First-principles data

Crystal & Symmetry & System & Method & Remark & Result \\
\hline
Mg₆MnS₈ & Fm3̄m & temperature: 600 K & r²SCAN & - & cutoff frequency for 50% of the phonon heat transport in 100 nm grains 100 1/cm; cutoff frequency for 90% of the phonon heat transport in 100 nm grains 248 1/cm \\
Ag₂VO₂(AsO₄) & P1̄ & - & r²SCAN & - & distance to the convex hull 1 meV/atom; atomisation energy per atom 4.45 eV/atom; density 5.56 g/cm3 \\
Cu₂NiGeS₄ & C2 & - & r²SCAN & - & B/G 2.31; longitudinal wave velocity 5.42 km/s; transverse sound velocity 2.84 km/s; average speed of sound 3.18 km/s; T_D 362 K; amorphous limit of the lattice thermal conductivity 0.90 W/(m K) \\
TaNbV₂O₆ & R3 & - & r²SCAN+U & - & distance to the convex hull 92 meV/atom; density 6.93 g/cm3; heat of formation with spin-orbit effects included -2.587 eV/atom \\
Sc₄In₂O₉ & P3̄c1 & - & r²SCAN & - & phonon cutoff frequency 692 1/cm; frequency of the highest longitudinal optical (LO) mode at the Γ point 692 1/cm; arithmetic mean of the phonon frequencies 352 1/cm; Debye temperature from the first moment of the phonon density of states 675 K; maximum phonon gap 0 1/cm; vibrational energy at 0 K 65.4 meV/atom \\
SrAg₂GaAl & Imm2 & - & r²SCAN & - & 450 nm reflectance 65 %; 550 nm reflectance 62 %; 633 nm reflectance 64 %; 650 nm reflectance 64 % \\
Cs₂MnF₆ & Fm3̄m & - & r²SCAN+U & - & vibrational Helmholtz free energy at 50 K 46 meV/atom; vibrational Helmholtz free energy at 100 K 41 meV/atom; vibrational Helmholtz free energy at 200 K 22 meV/atom; vibrational Helmholtz free energy at 298 K -7 meV/atom; vibrational Helmholtz free energy at 600 K -133 meV/atom; vibrational Helmholtz free energy at 1000 K -357 meV/atom \\
rhombohedral FeF₃ & R3̄c & (112̄6) facet & r²SCAN+U & - & surface energy σ 0.8 J m⁻² \\
BeSe & P4₂/mnm & mobile electrons & r²SCAN + SOC & - & 600 K Seebeck coefficient when doped to 1e+18 carriers per cubic centimeter -541 μV/K; 600 K Seebeck coefficient when doped to 1e+19 carriers per cubic centimeter -344 μV/K; 600 K Seebeck coefficient when doped to 1e+20 carriers per cubic centimeter -161 μV/K; 600 K Seebeck coefficient when doped to 1e+21 carriers per cubic centimeter -62 μV/K \\
CsTaSb₂O₈ & C2/m & - & SevenNet-l3i5+D3(BJ) (machine-learned potential) & - & lowest ω_opt(Γ) (< 0 if imaginary) 39.21 1/cm \\
YB2C & P42/mbc & - & r²SCAN & metallic, and in good metals electrons carry most of the heat & B/G 1.25; longitudinal wave velocity 8.98 km/s; transverse sound velocity 5.59 km/s; average speed of sound 6.16 km/s; T_D 831 K; amorphous limit of the lattice thermal conductivity 2.3 W/(m K) \\
TaNb(PO4)3 & R3c & - & r²SCAN & - & distance to the convex hull 0.0 meV/atom; atomisation energy per atom 6.09 eV/atom; density 3.79 g/cm3; heat of formation with spin-orbit effects included -2.638 eV/atom \\